Simulation summary

crystal  symmetry  method  result
tetragonal WMnNi2  #139  PBEsol  unit cell volume 93.80 Å³; number of atoms in the cell 8
orthorhombic CsCo4S4I  #65  r2SCAN  volume of the conventional unit cell (Z = 2) 452.8 Å³; volume per atom 22.64 Å³
orthorhombic CrSCl  #59  r²SCAN+rVV10  volume of the unit cell (6 atoms) 119.6 Å³; volume per atom 19.93 Å³
CsCuHfSe2S  Cmcm  r2SCAN  unit-cell volume 612.2 Å³; number of formula units Z 4